Crystal	Space group	Method	Remark	Result
monoclinic BaMoP2O8	C2/m, no. 12	DFT-HSE06	-	conventional cell volume (24 atoms) 344.2 Å³; volume per atom 14.34 Å³
rhombohedral Bi2AuRuO6	R3, no. 146	DFT-HSE06	doubtful	unit cell volume (hexagonal axes, Z = 3) 434.9 Å³